Simulation summary

We ran r²SCAN, harmonic, at constant volume on Hf₃TaWReB₄ in #6 and found that its constant-volume heat capacity at 298 K (r2SCAN, harmonic approximation) is 201 J/(mol K).
When rhombohedral Ba$_{9}$Sc$_{2}$Si$_{6}$O$_{24}$ in R$\bar{3}$, No. 148 is calculated with r²SCAN, harmonic, at constant volume, the constant-volume heat capacity at 298 K (r2SCAN, harmonic approximation) is 763 J/(mol K).
When NiBe2 in Fddd is calculated with r²SCAN, harmonic, at constant volume, the constant-volume heat capacity at 298 K (r2SCAN, harmonic approximation) is 54.9 J/(mol K).
We ran r²SCAN+rVV10, harmonic, at constant volume on trigonal LuCdAsSe in P3m1, No. 156 and found that its constant-volume heat capacity at 298 K (r2SCAN, harmonic approximation) is 96.4 J/(mol K).